Calculated properties

DFT-r2SCAN run on PtV6Si [Pm-3, cubic] finished: plasma frequency = 2.60 eV, rms Fermi velocity = 1.55 ×10⁵ m/s, resistivity times mean free path = 12.9 ×10⁻¹⁶ Ω m²
DFT-r2SCAN run on Pd8Ca2As [Amm2, orthorhombic] finished: plasma frequency = 3.44 eV, rms Fermi velocity = 4.11 ×10⁵ m/s, resistivity times mean free path = 18.3 ×10⁻¹⁶ Ω m², lowest plasma frequency = 2.39 eV, highest plasma frequency = 3.95 eV, resistivity times mean free path along best axis = 13.7 ×10⁻¹⁶ Ω m²
DFT-r2SCAN run on Eu2Os2Si2B [C2/m] finished: plasma frequency = 2.11 eV, rms Fermi velocity = 1.86 ×10⁵ m/s, resistivity times mean free path = 22.9 ×10⁻¹⁶ Ω m², lowest plasma frequency = 1.58 eV, highest plasma frequency = 2.63 eV, resistivity times mean free path along best axis = 15.3 ×10⁻¹⁶ Ω m²
DFT-r2SCAN run on Zr4Sc5 [I4/mmm, tetragonal] finished: plasma frequency = 1.91 eV, rms Fermi velocity = 1.61 ×10⁵ m/s, resistivity times mean free path = 23.7 ×10⁻¹⁶ Ω m², lowest plasma frequency = 1.61 eV, highest plasma frequency = 2.40 eV, resistivity times mean free path along best axis = 16.2 ×10⁻¹⁶ Ω m²
DFT-r2SCAN run on In5Ag6Mg [C2/m, monoclinic] finished: plasma frequency = 7.27 eV, rms Fermi velocity = 10.9 ×10⁵ m/s, resistivity times mean free path = 10.7 ×10⁻¹⁶ Ω m², lowest plasma frequency = 6.38 eV, highest plasma frequency = 7.87 eV, resistivity times mean free path along best axis = 9.21 ×10⁻¹⁶ Ω m²
DFT-r2SCAN run on Zr6IrAs2 [P-62m] finished: plasma frequency = 3.36 eV, rms Fermi velocity = 3.37 ×10⁵ m/s, resistivity times mean free path = 15.3 ×10⁻¹⁶ Ω m², lowest plasma frequency = 2.43 eV, highest plasma frequency = 4.70 eV, resistivity times mean free path along best axis = 8.12 ×10⁻¹⁶ Ω m²
DFT-r2SCAN run on UPH [P-6m2, hexagonal] finished: plasma frequency = 0.64 eV, rms Fermi velocity = 2.31 ×10⁵ m/s, resistivity times mean free path = 299 ×10⁻¹⁶ Ω m², lowest plasma frequency = 0.51 eV, highest plasma frequency = 0.84 eV, resistivity times mean free path along best axis = 177 ×10⁻¹⁶ Ω m²
DFT-r2SCAN run on Cu2La4O [I4/mmm, tetragonal] finished: plasma frequency = 3.11 eV, rms Fermi velocity = 3.28 ×10⁵ m/s, resistivity times mean free path = 19.0 ×10⁻¹⁶ Ω m², lowest plasma frequency = 1.50 eV, highest plasma frequency = 3.66 eV, resistivity times mean free path along best axis = 14.0 ×10⁻¹⁶ Ω m²
DFT-r2SCAN run on Cu2Y3B2N3 [I4/mmm, tetragonal] finished: plasma frequency = 4.58 eV, rms Fermi velocity = 6.27 ×10⁵ m/s, resistivity times mean free path = 15.7 ×10⁻¹⁶ Ω m², lowest plasma frequency = 2.33 eV, highest plasma frequency = 5.36 eV, resistivity times mean free path along best axis = 11.7 ×10⁻¹⁶ Ω m²
DFT-r2SCAN run on GaNi15Co4 [P4/mmm, tetragonal] finished: plasma frequency = 5.22 eV, rms Fermi velocity = 3.48 ×10⁵ m/s, resistivity times mean free path = 9.05 ×10⁻¹⁶ Ω m², lowest plasma frequency = 4.63 eV, highest plasma frequency = 5.50 eV, resistivity times mean free path along best axis = 7.67 ×10⁻¹⁶ Ω m²
DFT-r2SCAN run on Sr2In3 [Fdd2] finished: plasma frequency = 2.71 eV, rms Fermi velocity = 4.50 ×10⁵ m/s, resistivity times mean free path = 32.8 ×10⁻¹⁶ Ω m², lowest plasma frequency = 2.31 eV, highest plasma frequency = 3.21 eV, resistivity times mean free path along best axis = 26.2 ×10⁻¹⁶ Ω m²
DFT-r2SCAN run on RuLa3N [Pnma, orthorhombic] finished: plasma frequency = 2.33 eV, rms Fermi velocity = 2.99 ×10⁵ m/s, resistivity times mean free path = 29.4 ×10⁻¹⁶ Ω m², lowest plasma frequency = 1.84 eV, highest plasma frequency = 2.67 eV, resistivity times mean free path along best axis = 23.6 ×10⁻¹⁶ Ω m²
DFT-r2SCAN run on In4SrBa [Imm2, orthorhombic] finished: plasma frequency = 2.38 eV, rms Fermi velocity = 5.84 ×10⁵ m/s, resistivity times mean free path = 54.1 ×10⁻¹⁶ Ω m², lowest plasma frequency = 1.97 eV, highest plasma frequency = 2.94 eV, resistivity times mean free path along best axis = 37.6 ×10⁻¹⁶ Ω m²
DFT-r2SCAN run on InBi2Ba3O9 [P-3m1, trigonal] finished: plasma frequency = 2.68 eV, rms Fermi velocity = 8.78 ×10⁵ m/s, resistivity times mean free path = 59.8 ×10⁻¹⁶ Ω m², lowest plasma frequency = 1.75 eV, highest plasma frequency = 3.04 eV, resistivity times mean free path along best axis = 46.4 ×10⁻¹⁶ Ω m²
DFT-r2SCAN run on Au2Sr [Imma, orthorhombic] finished: plasma frequency = 4.68 eV, rms Fermi velocity = 8.62 ×10⁵ m/s, resistivity times mean free path = 20.0 ×10⁻¹⁶ Ω m², lowest plasma frequency = 3.93 eV, highest plasma frequency = 5.15 eV, resistivity times mean free path along best axis = 16.6 ×10⁻¹⁶ Ω m²
DFT-r2SCAN run on CaY2CBi [P4/mmm, tetragonal] finished: plasma frequency = 3.38 eV, rms Fermi velocity = 5.01 ×10⁵ m/s, resistivity times mean free path = 22.0 ×10⁻¹⁶ Ω m², lowest plasma frequency = 3.25 eV, highest plasma frequency = 3.62 eV, resistivity times mean free path along best axis = 20.0 ×10⁻¹⁶ Ω m²
DFT-r2SCAN run on In3AgLa [C2/m, monoclinic] finished: plasma frequency = 3.66 eV, rms Fermi velocity = 5.72 ×10⁵ m/s, resistivity times mean free path = 22.8 ×10⁻¹⁶ Ω m², lowest plasma frequency = 3.02 eV, highest plasma frequency = 4.06 eV, resistivity times mean free path along best axis = 20.0 ×10⁻¹⁶ Ω m²
DFT-r2SCAN run on Sn4Rh4Ba3 [I-43m, cubic] finished: plasma frequency = 2.09 eV, rms Fermi velocity = 2.97 ×10⁵ m/s, resistivity times mean free path = 38.0 ×10⁻¹⁶ Ω m²
r²SCAN+rVV10 run on Cr2Mn3Te8 [P-3m1, trigonal] finished: plasma frequency = 2.33 eV, rms Fermi velocity = 3.66 ×10⁵ m/s, resistivity times mean free path = 36.1 ×10⁻¹⁶ Ω m², lowest plasma frequency = 1.94 eV, highest plasma frequency = 2.50 eV, resistivity times mean free path along best axis = 31.2 ×10⁻¹⁶ Ω m²
DFT-r2SCAN run on Y2Zn4Al3 [Cmce] finished: plasma frequency = 3.69 eV, rms Fermi velocity = 4.56 ×10⁵ m/s, resistivity times mean free path = 17.9 ×10⁻¹⁶ Ω m², lowest plasma frequency = 2.75 eV, highest plasma frequency = 4.52 eV, resistivity times mean free path along best axis = 12.5 ×10⁻¹⁶ Ω m²
DFT-r2SCAN run on GaAu4Mg2 [C2/m, monoclinic] finished: plasma frequency = 6.38 eV, rms Fermi velocity = 10.2 ×10⁵ m/s, resistivity times mean free path = 13.0 ×10⁻¹⁶ Ω m², lowest plasma frequency = 5.39 eV, highest plasma frequency = 7.24 eV, resistivity times mean free path along best axis = 10.5 ×10⁻¹⁶ Ω m²
DFT-r2SCAN run on GaV5 [Cmmm, orthorhombic] finished: plasma frequency = 2.84 eV, rms Fermi velocity = 2.31 ×10⁵ m/s, resistivity times mean free path = 15.3 ×10⁻¹⁶ Ω m², lowest plasma frequency = 1.91 eV, highest plasma frequency = 3.76 eV, resistivity times mean free path along best axis = 8.57 ×10⁻¹⁶ Ω m²
r²SCAN+U run on Ag2FeO4 [Fddd] finished: plasma frequency = 0.96 eV, rms Fermi velocity = 1.56 ×10⁵ m/s, resistivity times mean free path = 93.3 ×10⁻¹⁶ Ω m², lowest plasma frequency = 0.64 eV, highest plasma frequency = 1.34 eV, resistivity times mean free path along best axis = 50.1 ×10⁻¹⁶ Ω m²
DFT-r2SCAN run on Ga4ScY [Immm, orthorhombic] finished: plasma frequency = 4.63 eV, rms Fermi velocity = 6.43 ×10⁵ m/s, resistivity times mean free path = 15.3 ×10⁻¹⁶ Ω m², lowest plasma frequency = 3.89 eV, highest plasma frequency = 4.97 eV, resistivity times mean free path along best axis = 13.6 ×10⁻¹⁶ Ω m²